Calculated properties

Crystal, Space group, Method, Highest spin moment in any atom-centred sphere [Bohr magnetons]
PuSc2Tl3Se6, C2/m, r2SCAN+rVV10, 4.79
Pt12FeTi3, P4/mmm, r2SCAN meta-GGA, 3.63